Calculated properties

Ac2O6S (C2/c, No. 15) | hybrid DFT (HSE06) | calculated smallest valence-to-conduction band separation at the same k-point: 6.54 eV | calculated Eg^SOC: 6.23 eV | calculated smallest same-k valence-to-conduction gap with SOC: 6.43 eV
PdSi6 (Cmcm, No. 63) | DFT (r2SCAN) | density: 3.17 g/cm3 | signed distance to the hull of all other phases (positive above): 205 meV atom⁻¹ | atomization energy per atom: 4.53 eV per atom | DOS at EF: 0.05 per eV per atom
TaErO4 (P2/c, No. 13) | SOGGA | net spin moment: 0.5 μB per atom
orthorhombic-I HfO2 (Pbca, No. 61), fluorine replacing oxygen (F_O), site 8c at 0.13 0.71 0.37, in the growth that favours it most | r²SCAN with HSE06 band edges | defect formation energy at mid-gap: -1.52 eV